Computed values

LDA gives Be1 Ge2 Sb4 Zn1 (space group I-4, tetragonal) (remark: doubtful: it includes the strain energy of another functional's geometry) a formation energy of 0.05 eV/atom.
r2SCAN predicts that C4 N3 O1 Ti8 (space group R-3m, rhombohedral) has a formation energy of -1.62 eV/atom.
PBEsol predicts that Ag3 Mg2 Si4 Sr2 Zn1 (space group Cm, monoclinic) has a formation energy of -0.26 eV/atom.
RPA@r²SCAN gives Hf1 Ir1 Nb1 Ta1 (space group F-43m, cubic) a formation energy of -0.46 eV/atom.
r2SCAN predicts that Cu3 Hf2 Ni1 (space group P4mm, tetragonal) has a formation energy of -0.24 eV/atom.
HSE06 predicts that TaNb2C2 (space group R-3m) (remark: doubtful: it includes the strain energy of another functional's geometry) has a formation energy of -0.73 eV/atom.
r²SCAN+rVV10 predicts that Br2 I2 O1 W1 (space group P-1, triclinic) (P-1 order with 71% unlike pairs) has a formation energy of -1.05 eV/atom.
HSE06 gives Hf3Ni2Si2Ge2 (space group Cm) a formation energy of -0.72 eV/atom.